Simulation summary

formula  space group  method  remark  result
orthorhombic LaFeSi3  Fmm2  HSE06  -  volume of the unit cell (20 atoms) 333.4 Å³
monoclinic CuCr2S4  C2/m  SevenNet-0 (machine-learned potential)  not the ground state  volume of the unit cell (Z = 2) 213.1 Å³
tetragonal WNi2  I4/mmm  LDA  -  volume of the unit cell 70.92 Å³; number of formula units Z 2
orthorhombic Rb2NaIrO5  Fmm2  r2SCAN  -  volume of the unit cell (Z = 4) 636.5 Å³
YZn3As3  P63/mmc  r2SCAN  -  volume of the unit cell 298.6 Å³; number of formula units Z 2; volume per atom 21.33 Å³
pyrochlore Pb2Ta2O7  Fd-3m  MACE-MPA-0 (machine-learned potential)  -  volume of the unit cell 1261 Å³; number of formula units Z 8
trigonal Cd2Sn2S3Te  P3m1  PBEsol  -  volume of the unit cell 230.0 Å³; number of atoms in the cell 8
hexagonal CrCo5  P-62m  PBEsol  doubtful  volume of the unit cell 61.41 Å³; number of atoms in the cell 6